We ran CHGNet 0.3.0 (machine-learned potential) on BiInNa$_{2}$I$_{6}$ (space group R3, No. 146) (+1% biaxial strain in the (0001) plane) and found that its volume is 43.9 Å³ per atom.
We ran r²SCAN on orthorhombic perovskite lanthanum yttriate (at 6 GPa) and found that its volume is 14.7 Å³ per atom.
When Np$_{3}$BaK$_{4}$O$_{12}$ (space group Im$\bar{3}$m, No. 229) is calculated with r²SCAN, the volume is 16.8 Å³ per atom.
We ran PET-OMat-S (machine-learned potential) on Al$_{6}$CoWMo (space group P2, No. 3) and found that its volume is 14.7 Å³ per atom.